r²SCAN+rVV10 gives Be4PoTe3 (P-43m) a unit-cell volume (8 atoms) of 184.9 Å³.
r2SCAN gives rhombohedral molybdenum triboride (R-3m) a unit-cell volume (hexagonal axes) of 219.6 Å³ and a number of atoms in the cell of 24.
MACE-MPA-0 (machine-learned potential) gives cubic MgZr3O (Pm-3m) a unit-cell volume (Z = 1) of 92.74 Å³ and a volume per atom of 18.55 Å³.
AM05 gives orthorhombic ordered Cd0.75Zn0.25Se (Amm2) a unit-cell volume of 426.7 Å³ and a number of atoms in the cell of 16.
MACE-MPA-0 (machine-learned potential) gives monoclinic BiSb3O8 (C2) a unit-cell volume of 330.3 Å³ and a number of atoms in the cell of 24.
PET-MAD-S 1.6 (machine-learned potential) predicts that trigonal ordered Ta0.5Nb1.5Mo (P-3m1) has a unit-cell volume of 103.4 Å³, a number of atoms in the cell of 6 and a volume per atom of 17.23 Å³.
PET-OMat-S (machine-learned potential) gives monoclinic ordered In0.375Ga0.5Al0.125Sb (Pm) a unit-cell volume of 518.5 Å³, a number of atoms in the cell of 16 and a volume per atom of 32.40 Å³.
SCAN predicts that hexagonal SiGe3 (P-6m2) has a unit-cell volume of 176.8 Å³ and a number of formula units Z of 2.
SevenNet-0 (machine-learned potential) predicts that orthorhombic Hf2SiNb2N5 (Immm) has a unit-cell volume (Z = 2) of 213.1 Å³ and a volume per atom of 10.65 Å³.
r2SCAN predicts that hexagonal HfCuZn (P-6m2) has a unit-cell volume of 47.10 Å³, a number of atoms in the cell of 3 and a volume per atom of 15.70 Å³.
LDA predicts that In3Al3P3Sb2As (P31m) has a unit-cell volume (12 atoms) of 304.7 Å³ and a volume per atom of 25.39 Å³.
PET-OMat-S (machine-learned potential) predicts that hexagonal tin monotelluride (P63/mmc) has a unit-cell volume of 133.9 Å³ and a number of formula units Z of 2.